DFT results

According to r²SCAN, tetragonal Co<sub>2</sub>Sc<sub>5</sub>Sb [I4/mcm] has a Curie temperature of 118 K, a mean field temperature of 353 K, a Curie Weiss temperature of 353 K and a magnon bandwidth of 323 meV.
According to HSE06 with spin–orbit coupling, holes in triclinic Li<sub>4</sub>P<sub>4</sub>O<sub>8</sub>N<sub>4</sub>H<sub>4</sub>·4H<sub>2</sub>O [P-1] (remark: The holes are so heavy that they may hop rather than move in bands, which the calculation assumes) has a Seebeck coefficient at 600 K (doping 1e+18 per cm³) of 750 μV/K, a Seebeck coefficient at 600 K (doping 1e+19 per cm³) of 551 μV/K, a Seebeck coefficient at 600 K (doping 1e+20 per cm³) of 352 μV/K and a Seebeck coefficient at 600 K (doping 1e+21 per cm³) of 139 μV/K.
According to r2SCAN+rVV10, Fm-3m ThN(111) on P63mc GaN(0001)A (remark: this method failed a lab check: work of separation) has a work of separation of 3.78 J/m².
According to PBEsol, orthorhombic Au<sub>2</sub>Ag<sub>2</sub>CaSrSi<sub>4</sub> [C222] (constrained to the SrCaAg<sub>2</sub>Cu<sub>2</sub>Si<sub>4</sub> lattice) has a lowest optical phonon at the zone centre (negative if imaginary) of 73.22 cm⁻¹.
At the r²SCAN level, hexagonal Nb<sub>4</sub>GeC<sub>2</sub>Sb [P-6m2] shows an electrons per atom (filled shells, Nb 4d) of 4.2, a band centre from the Fermi level (filled shells, Nb 4d) of -3.39 eV, an electrons per atom (filled shells, Ge 4s) of 1.4, a band centre from the Fermi level (filled shells, Ge 4s) of -8.96 eV, an electrons per atom (filled shells, Ge 4p) of 2.8 and a band centre from the Fermi level (filled shells, Ge 4p) of -3.06 eV.
According to r²SCAN, BaCuZnSi2 [I-4m2] has a bulk modulus of 75 GPa.
According to r2SCAN+rVV10 with HSE06 band edges, hexagonal NdGa<sub>2</sub> (0001) on a trigonal HfS<sub>2</sub> (0001) substrate (remark: this method failed a lab check: a barrier's change between two metals on one substrate; 4f levels left out) has an electron barrier of 0.24 eV and a hole barrier of 1.61 eV.
At the r²SCAN level, Ba3Al2ThO8 [P-3m1] shows a formation energy of -3.31 eV/atom.
According to r2SCAN+rVV10 with HSE06 band edges, O vacancy in PrOBr [P4/nmm] (remark: further charges may be stable; 4f levels left out) has a transition level above valence band (+2/+1) of 2.60 eV, a transition level below conduction band (+2/+1) of 2.93 eV, a transition level above valence band (+1/0) of 3.65 eV and a transition level below conduction band (+1/0) of 1.87 eV.
At the r²SCAN level, NiP [Cmc21] shows an elastic constant (C44) of 101 GPa, an elastic constant (C55) of 65.8 GPa and an elastic constant (C66) of 88.4 GPa.
According to r²SCAN, the 193Ir Mössbauer spectrum of tetragonal Al<sub>2</sub>AuIr<sub>2</sub>CoTi<sub>2</sub> [P-4m2] has a mean isomer shift against Ir metal of 1.02 mm/s.
At the r²SCAN level, a Ru-on-vanadium substitution in L10 RhV (1/16 substitution) shows a lattice constant a of 2.712 Å, a lattice constant c of 3.653 Å, a mean distance from the doped site to its 12 nearest neighbours of 2.646 Å and a change in volume per atom of 0.231 %.
According to r²SCAN, cubic ZnCo<sub>2</sub>Fe [Fm-3m] has a calculated band gap of 0.00 eV.
According to r2SCAN+rVV10, tetragonal GaZnSb<sub>2</sub> [I-42d] has a field gradient Vzz (Zn) of 0.48 ×10²¹ V/m², a field gradient's asymmetry (Zn) of 0.00, a quadrupole coupling size (Zn) of 1.42 MHz, a highest NQR line (Zn) of 0.426 MHz, a field gradient Vzz (Ga) of 0.15 ×10²¹ V/m² and a field gradient's asymmetry (Ga) of 0.00.
According to r2SCAN+rVV10, monoclinic La<sub>2</sub>SiO<sub>5</sub> (100) on trigonal SiO<sub>2</sub> (01-11) has a shortest distance across of 1.62 Å.
At the r2SCAN with spin–orbit coupling level, electrons in triclinic Zn<sub>2</sub>AsO<sub>5</sub>H [P-1] shows a Seebeck coefficient at 300 K (doping 1e+18 per cm³) of -363 μV/K, a Seebeck coefficient at 300 K (doping 1e+19 per cm³) of -176 μV/K and a Seebeck coefficient at 300 K (doping 1e+20 per cm³) of -51 μV/K.
At the r²SCAN level, Ca3SiN3F [C2/c] shows an energy above hull of 0.0 meV/atom, a cohesive energy of 5.18 eV/atom and a density of 3.18 g/cm³.
According to r²SCAN, monoclinic Hf<sub>5</sub>Se<sub>3</sub>S [Cm] (constrained to the Ti<sub>5</sub>Se<sub>3</sub>S lattice) has a mean distance to the nearest neighbour of 2.593 Å and a mean distance from the Hf site to its first shell of neighbours of 2.732 Å.
At the r²SCAN level, tetragonal RhFe<sub>2</sub>V [P4/mmm] shows an elastic constant (C11) of 205 GPa, an elastic constant (C12) of 159 GPa, an elastic constant (C13) of 169 GPa, an elastic constant (C33) of 231 GPa, an elastic constant (C44) of 102 GPa and an elastic constant (C66) of 75.1 GPa.
At the r²SCAN level, Sc2TiO5 [Cmc21] shows a gap slope with pressure of 12.0 meV/GPa, a calculated gap slope with log volume of -2.07 eV, a calculated least direct gap slope with log volume of -2.05 eV and a hydrostatic bulk modulus of 173 GPa.
According to r2SCAN+U, monoclinic Cs<sub>3</sub>PuO<sub>4</sub>(OH)<sub>2</sub>·3H<sub>2</sub>O [C2/c] has a magnetisation of 0.040 T.
According to r2SCAN with spin–orbit coupling, electrons in Ga2SbAs [I-42d] (remark: The undoped crystal's own electrons and holes change the coefficient by 10 μV/K or more up to 10¹⁸ per cm³ at 900 K, and the second set's often at heavier doping and lower temperature too. Those values hang on the gap, and on giving electrons and holes the same relaxation time. r2SCAN usually makes a gap too narrow. HSE06 gives these bands a gap of 0.97 eV) has a Seebeck coefficient at 900 K (doping 1e+18 per cm³) of -407 μV/K, a Seebeck coefficient at 900 K (doping 1e+19 per cm³) of -304 μV/K and a Seebeck coefficient at 900 K (doping 1e+20 per cm³) of -188 μV/K.
According to r²SCAN, tetragonal GaPd<sub>3</sub>La<sub>2</sub>As<sub>4</sub> [P-4m2] has a states at the Fermi level per eV per atom of its element (As 4p) of 0.45.
At the r2SCAN+rVV10 shifted to the HSE06 gap level, monoclinic Nd<sub>2</sub>Br<sub>5</sub> [P2<sub>1</sub>/m] shows a refractive index at 589 nm (along a) of 1.93, a refractive index at 589 nm (along c) of 2.20 and a refractive index at 589 nm (along b) of 2.88.